{"compound": "Ga3Hf2", "space_group": "#43", "method": "r2SCAN meta-GGA", "remark": "metallic, and in good metals electrons carry most of the heat", "K/G": 1.76, "longitudinal sound velocity vL [km/s]": 4.58, "vt [km/s]": 2.60, "average sound speed v_avg [km/s]": 2.89, "Debye temperature [K]": 333, "κL,min [W/(m·K)]": 0.81}
{"compound": "Mg4AuGa", "space_group": "P4/mmm", "method": "r2SCAN meta-GGA", "remark": "metallic, and in good metals electrons carry most of the heat", "K/G": 2.81, "longitudinal sound velocity vL [km/s]": 4.10, "vt [km/s]": 2.02, "average sound speed v_avg [km/s]": 2.26, "Debye temperature [K]": 240, "κL,min [W/(m·K)]": 0.58}
{"compound": "Ni5Te2O12", "space_group": "#5", "method": "r2SCAN+U", "K/G": 1.81, "longitudinal sound velocity vL [km/s]": 6.00, "vt [km/s]": 3.39, "average sound speed v_avg [km/s]": 3.77, "Debye temperature [K]": 500, "κL,min [W/(m·K)]": 1.4}
{"compound": "V2Sc2C3", "space_group": "#12", "method": "r2SCAN meta-GGA", "remark": "metallic, and in good metals electrons carry most of the heat", "K/G": 1.33, "longitudinal sound velocity vL [km/s]": 8.81, "vt [km/s]": 5.40, "average sound speed v_avg [km/s]": 5.96, "Debye temperature [K]": 769, "κL,min [W/(m·K)]": 2.1}
{"compound": "SnF3", "space_group": "#225", "method": "r2SCAN meta-GGA", "K/G": 3.54, "longitudinal sound velocity vL [km/s]": 4.61, "vt [km/s]": 2.09, "average sound speed v_avg [km/s]": 2.36, "Debye temperature [K]": 256, "κL,min [W/(m·K)]": 0.65}
{"compound": "Au3Ag7", "space_group": "#12", "method": "r2SCAN meta-GGA", "remark": "metallic, and in good metals electrons carry most of the heat", "K/G": 3.82, "longitudinal sound velocity vL [km/s]": 3.51, "vt [km/s]": 1.55, "average sound speed v_avg [km/s]": 1.74, "Debye temperature [K]": 201, "κL,min [W/(m·K)]": 0.55}
{"compound": "CaMgVF6", "space_group": "P-31c", "method": "r2SCAN+U", "K/G": 2.36, "longitudinal sound velocity vL [km/s]": 6.22, "vt [km/s]": 3.24, "average sound speed v_avg [km/s]": 3.62, "Debye temperature [K]": 459, "κL,min [W/(m·K)]": 1.3}
{"compound": "GaPtSc2", "space_group": "#123", "method": "r2SCAN meta-GGA", "remark": "metallic, and in good metals electrons carry most of the heat", "K/G": 2.27, "longitudinal sound velocity vL [km/s]": 4.66, "vt [km/s]": 2.46, "average sound speed v_avg [km/s]": 2.75, "Debye temperature [K]": 311, "κL,min [W/(m·K)]": 0.77}
{"compound": "FeSc3", "space_group": "#63", "method": "r2SCAN meta-GGA", "remark": "metallic, and in good metals electrons carry most of the heat", "K/G": 1.72, "longitudinal sound velocity vL [km/s]": 5.33, "vt [km/s]": 3.05, "average sound speed v_avg [km/s]": 3.39, "Debye temperature [K]": 367, "κL,min [W/(m·K)]": 0.84, "experiment": "Fe0.25Sc0.75 (alloy, amorphous): Debye temperature 276 K (film, 298 K, Fe-projected, from Lamb-Mössbauer f-factor at room temperature, NRIXS)"}
{"compound": "Sc4NiCaO8", "space_group": "#160", "method": "r2SCAN+U", "K/G": 3.09, "longitudinal sound velocity vL [km/s]": 7.55, "vt [km/s]": 3.59, "average sound speed v_avg [km/s]": 4.04, "Debye temperature [K]": 518, "κL,min [W/(m·K)]": 1.5}
{"compound": "Ga5YLa4", "space_group": "#123", "method": "r2SCAN meta-GGA", "remark": "metallic, and in good metals electrons carry most of the heat", "K/G": 2.04, "longitudinal sound velocity vL [km/s]": 3.91, "vt [km/s]": 2.13, "average sound speed v_avg [km/s]": 2.38, "Debye temperature [K]": 239, "κL,min [W/(m·K)]": 0.52}
{"compound": "Al2Ag3Mg2", "space_group": "#12", "method": "r2SCAN meta-GGA", "remark": "metallic, and in good metals electrons carry most of the heat", "K/G": 2.64, "longitudinal sound velocity vL [km/s]": 4.49, "vt [km/s]": 2.25, "average sound speed v_avg [km/s]": 2.52, "Debye temperature [K]": 290, "κL,min [W/(m·K)]": 0.74}
{"compound": "C3H3NOS2", "space_group": "#14", "method": "r2SCAN+rVV10", "K/G": 1.97, "longitudinal sound velocity vL [km/s]": 3.62, "vt [km/s]": 1.99, "average sound speed v_avg [km/s]": 2.22, "Debye temperature [K]": 282, "κL,min [W/(m·K)]": 0.77}
{"compound": "AuAs2F12", "space_group": "#2", "method": "r2SCAN+rVV10", "K/G": 2.42, "longitudinal sound velocity vL [km/s]": 2.55, "vt [km/s]": 1.32, "average sound speed v_avg [km/s]": 1.48, "Debye temperature [K]": 187, "κL,min [W/(m·K)]": 0.52}
{"compound": "Bi6TiO8(PO4)2", "space_group": "C2", "method": "r2SCAN meta-GGA", "K/G": 1.57, "longitudinal sound velocity vL [km/s]": 3.79, "vt [km/s]": 2.22, "average sound speed v_avg [km/s]": 2.46, "Debye temperature [K]": 305, "κL,min [W/(m·K)]": 0.80}
{"compound": "InAuPdY", "space_group": "#216", "method": "r2SCAN meta-GGA", "remark": "metallic, and in good metals electrons carry most of the heat", "K/G": 5.20, "longitudinal sound velocity vL [km/s]": 3.58, "vt [km/s]": 1.40, "average sound speed v_avg [km/s]": 1.59, "Debye temperature [K]": 174, "κL,min [W/(m·K)]": 0.48}
{"compound": "Ta3Mn2Fe", "space_group": "P4/mmm", "method": "r2SCAN meta-GGA", "remark": "metallic, and in good metals electrons carry most of the heat", "K/G": 2.23, "longitudinal sound velocity vL [km/s]": 5.28, "vt [km/s]": 2.80, "average sound speed v_avg [km/s]": 3.13, "Debye temperature [K]": 385, "κL,min [W/(m·K)]": 1.0}
{"compound": "Zn5Ag5Ba2", "space_group": "#38", "method": "r2SCAN meta-GGA", "remark": "metallic, and in good metals electrons carry most of the heat", "K/G": 2.80, "longitudinal sound velocity vL [km/s]": 3.35, "vt [km/s]": 1.65, "average sound speed v_avg [km/s]": 1.85, "Debye temperature [K]": 198, "κL,min [W/(m·K)]": 0.48}
{"compound": "MoWZn2O6", "space_group": "#14", "method": "r2SCAN+U", "K/G": 2.39, "longitudinal sound velocity vL [km/s]": 6.50, "vt [km/s]": 3.37, "average sound speed v_avg [km/s]": 3.77, "Debye temperature [K]": 507, "κL,min [W/(m·K)]": 1.5}
{"compound": "NiY2F8", "space_group": "#12", "method": "r2SCAN+U", "K/G": 2.39, "longitudinal sound velocity vL [km/s]": 5.80, "vt [km/s]": 3.01, "average sound speed v_avg [km/s]": 3.37, "Debye temperature [K]": 426, "κL,min [W/(m·K)]": 1.2}
{"compound": "AlCo4Y4", "space_group": "#12", "method": "r2SCAN meta-GGA", "remark": "metallic, and in good metals electrons carry most of the heat", "K/G": 2.91, "longitudinal sound velocity vL [km/s]": 4.39, "vt [km/s]": 2.13, "average sound speed v_avg [km/s]": 2.40, "Debye temperature [K]": 264, "κL,min [W/(m·K)]": 0.66}
{"compound": "GaPt7Sr2P3", "space_group": "#119", "method": "r2SCAN meta-GGA", "remark": "metallic, and in good metals electrons carry most of the heat", "K/G": 3.49, "longitudinal sound velocity vL [km/s]": 4.15, "vt [km/s]": 1.89, "average sound speed v_avg [km/s]": 2.13, "Debye temperature [K]": 244, "κL,min [W/(m·K)]": 0.66}
{"compound": "AgSbTeO6", "space_group": "#163", "method": "r2SCAN meta-GGA", "K/G": 2.94, "longitudinal sound velocity vL [km/s]": 4.48, "vt [km/s]": 2.17, "average sound speed v_avg [km/s]": 2.43, "Debye temperature [K]": 302, "κL,min [W/(m·K)]": 0.85}
{"compound": "NbBaAsO6", "space_group": "#149", "method": "r2SCAN meta-GGA", "K/G": 2.49, "longitudinal sound velocity vL [km/s]": 5.64, "vt [km/s]": 2.88, "average sound speed v_avg [km/s]": 3.23, "Debye temperature [K]": 393, "κL,min [W/(m·K)]": 1.1}